Simulation summary

Task: estimate the EAM (force field) result for MgZrPdAg [F4̄3m].
Answer: bulk modulus B 121 GPa

Q: What does DFT-r2SCAN give for SrBiO₃ [C2/m]?
A: The bulk modulus B is 122 GPa.

Q: What does MACE-MPA-0 (machine-learned potential) give for CoRh [P4/nmm]?
A: The bulk modulus B is 233 GPa.

Q: What does EAM (force field) give for Pd₂PtAg [P4/mmm]?
A: The bulk modulus B is 164 GPa.

Task: estimate the DFT-r2SCAN result for SrNiIn₃ [I4mm].
Answer: bulk modulus B 57 GPa

Task: estimate the DFT-r2SCAN result for Hf₂Pd₂GaSb [I4̄2d].
Answer: bulk modulus B 137 GPa

Task: estimate the PET-MAD-S 1.6 (machine-learned potential) result for Mo4ZnInC2 [P-6m2].
Answer: bulk modulus B 170 GPa

Task: estimate the DFT-r2SCAN result for Pd8Pt2Ga [C2/m].
Answer: bulk modulus B 199 GPa

Q: What does r²SCAN+rVV10 give for In₂SbP [I4̄2d]?
A: The bulk modulus B is 57 GPa.

Q: What does r²SCAN+rVV10 give for PdIn [P63/mmc]?
A: The bulk modulus B is 109 GPa.

Task: estimate the DFT-r2SCAN result for VMo₂O₆ [P4₂/mnm].
Answer: bulk modulus B 265 GPa

Task: estimate the DFT-r2SCAN result for Li₁₅MnPO₇ [P1].
Answer: bulk modulus B 48 GPa

Q: What does r²SCAN+rVV10 give for Ba₂MgIn₂Sb₄ [C2/m]?
A: The bulk modulus B is 37 GPa.

Task: estimate the r²SCAN+rVV10 result for Hf(SeO₃)₂ [Pa3̄].
Answer: bulk modulus B 37 GPa

Task: estimate the r²SCAN+U result for NiCo(PO₄)₂ [P2₁/m].
Answer: bulk modulus B 70 GPa

Task: estimate the r²SCAN+rVV10 result for Ca₂Co [C2/m].
Answer: bulk modulus B 20 GPa

Q: What does PET-OMat-S (machine-learned potential) give for LuNi₂Sb [P6₃/mmc]?
A: The bulk modulus B is 116 GPa.

Q: What does DFT-HSE06 give for Ir₂PtNiAl₂ [P4mm]?
A: The bulk modulus B is 245 GPa.

Q: What does r²SCAN+U give for Ba₅Y₈Mn₄O₂₁ [I4/m]?
A: The bulk modulus B is 124 GPa.

Task: estimate the r²SCAN+rVV10 result for TaS₄ [C2/c].
Answer: bulk modulus B 24 GPa

Q: What does r²SCAN+U+rVV10 give for CuZr₂O₅ [P1̄]?
A: The bulk modulus B is 160 GPa.

Task: estimate the PET-OMat-S (machine-learned potential) result for Co₃NiMn₄ [Im3̄m].
Answer: bulk modulus B 163 GPa

Task: estimate the DFT-r2SCAN result for Aurivillius-phase SrBi₄Ti₄O₁₅ [Cmc2₁].
Answer: bulk modulus B 88 GPa

Q: What does DFT-HSE06 give for Pd₇Cu [Fm3̄m]?
A: The bulk modulus B is 169 GPa.

Q: What does DFT-r2SCAN give for K7Nb(SO4)6 [R-3]?
A: The bulk modulus B is 27 GPa.

Task: estimate the DFT-r2SCAN result for CeRuB₂ [Pnma].
Answer: bulk modulus B 190 GPa

Task: estimate the DFT-r2SCAN result for Sr₄Zn₄Ge₁₉ [I4̄3m].
Answer: bulk modulus B 64 GPa

Q: What does r²SCAN+U give for Co₂As₂O₅ [P1̄]?
A: The bulk modulus B is 47 GPa.

Task: estimate the DFT-r2SCAN result for Mg₉ZnIn₂ [P4/mmm].
Answer: bulk modulus B 45 GPa

Task: estimate the r²SCAN+rVV10 result for CuPt-type InGaP₂.
Answer: bulk modulus B 78 GPa

Task: estimate the r²SCAN+rVV10 result for Sr₂MgO₂Cl₂ [I4/mmm].
Answer: bulk modulus B 67 GPa

Q: What does DFT-PBEsol give for Bi4Ta6Nb12O13 [P4/mmm]?
A: The bulk modulus B is 162 GPa.